Computed values

| Formula | Symmetry | Functional | BTE-calculated a-axis lattice thermal conductivity κL at T = 300 K at the HSE06 level [W/(m·K)] | HSE06-BTE κl ∥ b at 300 K [W/(m·K)] | Lattice thermal cond. κ_latt ∥ c (T = 300 K, HSE06, Boltzmann eq.) [W/(m·K)] | Phonon mean free path at which the normalized cumulative κL reaches 0.5 (BTE with HSE06, T = 300 K) [nm] | HSE06-BTE average κ_lat at 300 K with no isotope scattering [W/(m·K)] | Four-phonon scattering fraction for heat-carrying phonons at 300 K (BTE, HSE06) [%] |
|---|---|---|---|---|---|---|---|---|
| tetragonal Zn₂GaPN₄ | No. 82 | HSE | 43.07 | 43.07 | 43.92 | 293.3 | 46.28 | 3.4 |